With r2SCAN+rVV10, we obtain for BaCuRhSr (No. 160) (remark: metallic, and in good metals electrons carry most of the heat) a bulk over shear modulus of 2.67, a longitudinal sound speed of 2.78 km/s, a transverse sound speed of 1.39 km/s, a mean sound speed of 1.56 km/s, a Debye temperature of 146 K and a minimum lattice thermal conductivity of 0.30 W/(m K).
Calculations on Ag5Cu3 (No. 123) with LDA (remark: doubtful: it includes the strain energy of another functional's geometry) yield a formation energy of 0.1 eV per atom.
Calculations on As2S3 (No. 166) with vdW-DF-cx yield a magnetic moment of 0.0 μB per atom.
With HSE06+D3, we obtain for Al2Ga2In2SeTe5 (No. 8) (ε_[010] = +4.5%, uniaxial) a volume of 32 Å³ per atom.